Computed values

r2SCAN+rVV10 predicts that the rhombohedral F6 Ir1 K1(11-20) surface (No. 166) (film thickness 11.4 Å) has a surface ionization energy of 7.23 eV. r2SCAN gives hexagonal Sc3 Ti1 (No. 194) a log moment slope with log volume of 1.75 and a hydrostatic bulk modulus of 61.5 GPa.